| Compound | Space group | Method | Result |
|---|---|---|---|
| Fe2Al9Si4O24 | C2/m | hybrid DFT (HSE06) | maximum magnitude of the atomic-sphere moment μ(Fe) 3.57 μB; maximum magnitude of the atomic-sphere moment μ(O) 0.16 μB |
| Cs2AgPtO4 | Amm2 | hybrid DFT (HSE06) | maximum magnitude of the atomic-sphere moment μ(Pt) 0.45 μB; maximum magnitude of the atomic-sphere moment μ(O) 0.11 μB |
| TiV7O12 | P1 | hybrid DFT (HSE06) | maximum magnitude of the atomic-sphere moment μ(V) 1.82 μB |
| Ba2YbReO6 | Fm-3m | hybrid DFT (HSE06) | maximum magnitude of the atomic-sphere moment μ(Yb) 0.97 μB; maximum magnitude of the atomic-sphere moment μ(Re) 0.88 μB |
| Ba4Mn3ThO12 | R-3m | hybrid DFT (HSE06) | maximum magnitude of the atomic-sphere moment μ(Mn) 2.59 μB |
| MgFe2O5 | Cmcm | hybrid DFT (HSE06) | maximum magnitude of the atomic-sphere moment μ(Fe) 3.26 μB |
| BaCoOsO6 | P312 | hybrid DFT (HSE06) | maximum magnitude of the atomic-sphere moment μ(Os) 0.45 μB |
| MnH10C8O12 | P-1 | hybrid DFT (HSE06) | maximum magnitude of the atomic-sphere moment μ(Mn) 4.28 μB |